Computed values

DFT-r2SCAN gives Zr4NbGa3 (I4/mcm) (remark: the magnetic order is undecided) a total magnetic moment per formula unit of 0.00 Bohr magnetons.
PBEsol+SOC gives Gd2BiO2 (I4/mmm) (remark: other calculations of this phase find no net moment) a total magnetic moment per formula unit of 13.87 Bohr magnetons.
DFT-PBEsol gives CoNi (R-3m, #166) a total magnetic moment per formula unit of 2.31 Bohr magnetons.
r2SCAN+rVV10 predicts that RbCr2AsSe2 (P-6m2, #187) has a total magnetic moment per formula unit of 0.00 Bohr magnetons.
r2SCAN+rVV10 predicts that Mg2Ti2Se5 (P1, #1) (remark: the magnetic order is undecided) has a total magnetic moment per formula unit of 0.95 Bohr magnetons.
r2SCAN+rVV10 predicts that MgSb2SiTe6 (Pnma, #62) has a total magnetic moment per formula unit of 0.00 Bohr magnetons.
DFT-PBEsol gives CoCu3Al5 (I-4m2, #119) (remark: another spin order may be lower) a total magnetic moment per formula unit of 0.79 Bohr magnetons.
DFT-r2SCAN predicts that cubic Laves phase ScFe2 has a total magnetic moment per formula unit of 3.34 Bohr magnetons.
revPBE gives rutile-type nickel(II) fluoride a total magnetic moment per formula unit of 0.00 Bohr magnetons.
r2SCAN+rVV10 predicts that BiO (P-3m1) has a total magnetic moment per formula unit of 0.00 Bohr magnetons.
DFT-r2SCAN gives PuAl4 (Imma) a total magnetic moment per formula unit of 0.00 Bohr magnetons.
HSE06+D3 gives bismuth zinc oxyborate (Bi2ZnB2O7) (P-42_1m, #113) a total magnetic moment per formula unit of 0.00 Bohr magnetons.
DFT-r2SCAN predicts that Ni2GaGe (P2_1, #4) has a total magnetic moment per formula unit of 0.00 Bohr magnetons.
r2SCAN+rVV10 gives Tl2InGaSe4 (I-42m) a total magnetic moment per formula unit of 0.00 Bohr magnetons.
DFT-r2SCAN gives SrPdF6 (R-3, #148) a total magnetic moment per formula unit of 0.00 Bohr magnetons.
DFT-r2SCAN predicts that Co2Rh3PtNi2 (Cm, #8) (remark: another spin order may be lower) has a total magnetic moment per formula unit of 9.10 Bohr magnetons.
DFT-PBEsol gives Pr3SbTe2 (Immm) (remark: 4f moments left out) a total magnetic moment per formula unit of 0.00 Bohr magnetons.
DFT-PBE predicts that NiFe (P4mm, #99) (remark: another spin order may be lower) has a total magnetic moment per formula unit of 3.18 Bohr magnetons.
DFT-r2SCAN predicts that Ba2EuReO6 (Fm-3m, #225) has a total magnetic moment per formula unit of 8.0 Bohr magnetons.
r2SCAN+U gives Na3Fe5O9 (C2/c, #15) a total magnetic moment per formula unit of 0.00 Bohr magnetons.
r2SCAN+rVV10 gives NbO2 (I4/mmm) a total magnetic moment per formula unit of 0.00 Bohr magnetons.
r2SCANh gives Ra2ThTiO6 (Fm-3m, #225) a total magnetic moment per formula unit of 0.00 Bohr magnetons.
DFT-r2SCAN predicts that Co2NiPt2 (R3m, #160) (remark: another spin order may be lower) has a total magnetic moment per formula unit of 5.71 Bohr magnetons.
DFT-r2SCAN gives Y4CoSe2S (P2/m, #10) a total magnetic moment per formula unit of 0.00 Bohr magnetons.